First-principles data

* ZrTi4Ni intermetallic in P4/mmm, tetragonal: r2SCAN Zr 4d projected DOS at the Fermi level (states/eV per Zr atom) 1.19, Ti 3d projected DOS at the Fermi level (states/eV per Ti atom) 0.82, Ni 3d projected DOS at the Fermi level (states/eV per Ni atom) 0.47
* ZrRhBi in P63mc: r2SCAN G 55 GPa, elastic modulus 144 GPa
* zirconium nickel oxide Zr3NiO in Cmcm, orthorhombic: r2SCAN E_f -1.40 eV/atom
* titanium vanadium oxide Ti2VO6 in Pnnm, orthorhombic: r2SCAN+U C44 108 GPa, C55 70.9 GPa, C66 92.9 GPa
* SrCaCd2O4 in Cmmm: r2SCAN conduction-band density-of-states effective mass 0.19 m₀, conduction band effective density of states N_c at room temperature 2.1e+18 cm⁻³, energy separation between the two lowest conduction bands 4.01 eV, m_h* 0.95 m₀, m_h* (DOS) 3.0 m₀, valence band effective density of states N_v at room temperature 1.3e+20 cm⁻³
* strontium aluminum silicide Sr3AlSi3 in C2/m, monoclinic: r2SCAN E_f -0.47 eV/atom
* Pt2TiIn in Pmmn: r2SCAN reflectance (λ = 450 nm) 50 %, reflectance (λ = 550 nm) 48 %, reflectance (λ = 633 nm) 51 %, reflectance (λ = 650 nm) 52 %
* Th2CP in R-3m, rhombohedral: r2SCAN resistivity–mean free path product along the worst axis 18.8 ×10⁻¹⁶ Ω m²